Computed values

| Compound | Symmetry | System | Method | Remark | Result |
|---|---|---|---|---|---|
| WPt8 | I4/mmm | - | BEEF-vdW | - | softest optical mode frequency at q = 0 (negative if unstable) 78.96 1/cm |
| monolayer Bi₂Se₃ stacked on monolayer antimonene | - | - | r²SCAN+rVV10 | unreliable, as it has next to no gap | interlayer binding energy per unit area 13.14 meV/Å^2; interlayer distance d 3.483 Å; interface dipole Δ 0.165 eV |
| trigonal BaTa₂O₆ (barium metatantalate) | P3̄1m | - | r²SCAN0 | - | average volume per atom 15.5 Å³/atom |
| cubic RuNiZnGa | F4̄3m | - | rVV10 | - | electronic density of states near the Fermi level (within about 0.2 eV) 0.425 states/eV per atom; average v_F 4.999 10⁵ m/s; isotropic shear modulus μ (Hill approximation) 67.92 GPa; E_VRH 179.6 GPa; second-order elastic constant C11 227.1 GPa; second-order elastic constant C12 138.3 GPa |
| tetragonal NiRhP | P4/nmm | - | DFT-r2SCAN | - | Drude plasma frequency 3.20 eV; root-mean-square Fermi velocity 6.29 ×10⁵ m/s; ρ_0λ product 31.4 ×10⁻¹⁶ Ω m²; minimum plasma frequency 3.06 eV; ħω_p (max) 3.27 eV; electrical resistivity times electron mean free path (ρ·λ) for transport along the best axis 29.9 ×10⁻¹⁶ Ω m² |
| tetragonal Ba₂AuInO₄ | P4/mmm | - | DFT-r2SCAN | - | average electron effective mass 0.49 m0 |
| rhombohedral Na₂Sn(OH)₆ (disodium tin hexahydroxide) | R3̄ | (011̄2) surface, H termination above O and Na, from the bulk band edges | DFT-HSE06 | - | conduction band minimum below the vacuum level 1.54 eV |
| tetragonal Ti₂Co₂Pt₂ZnAl | P4̄m2 | - | r²SCAN + spin-orbit coupling | - | m_L(Pt) with spins along the a direction 0.003 Bohr magnetons |
| tetragonal Sr₄Hf₃O₁₀ | I4/mmm | -0.5% biaxial strain in the (110) plane | DFT-PBEsol | - | average electron effective mass 0.48 m0 |
| monoclinic Nd₂CuGe₂O₈ | Cm | - | DFT-r2SCAN | - | modulus of elasticity in shear 41.6 GPa; Young modulus 110 GPa; Poisson's ratio 0.32; mass per unit volume 6.20 g/cc; inverse volume compressibility 90.8 GPa; A^U 2.6 |
| Sr2Ir3Sn5 | Ibam | - | DFT-r2SCAN | - | shortest Ir–Sn bond length 2.60 Å; shortest Sr–Sn bond length 3.24 Å |
| MgCo2Mn2O8 | Imm2 | - | DFT-HSE06 | - | ε_inf 5.31; index of refraction 2.30; Δn 0.172; normal-incidence reflectance below the band gap 0.156; clamped-ion polarisability 18.6 Å³ per formula unit |
| rhombohedral ordered Mg₀.₄Cd₀.₆Se₀.₆Te₀.₄ | R3m | - | DFT-r2SCAN | - | orientationally averaged effective hole mass (harmonic average) 0.353 m0 |
| Ag23RhSnSb7O32 | C2 | - | DFT-r2SCAN | - | average volume per atom 13.8 Å³/atom |
| orthorhombic Rb₄AuH₃ | Fmmm | - | DFT-HSE06 | doubtful: the cells may differ in a second way, such as a distortion that only some of them made, so their differences needn't come from the stated change | calculated band-gap energy 2.48 eV |
| imiterite (Ag₂HgS₂) | P2₁/c | - | r²SCAN shifted to the HSE06 gap | - | long-wavelength index of refraction 2.89; ε_inf 8.37; real refractive index (589 nm) 3.24; birefringence Δn at long wavelengths 0.253; birefringence at a wavelength of 589 nm 0.351; threshold energy for direct absorption of 1 per micrometer 1.70 eV |